hexagonal close-packed Sn
functional: GFN1-xTB (tight binding)
energy relative to the β-tin structure: -547.5 meV/atom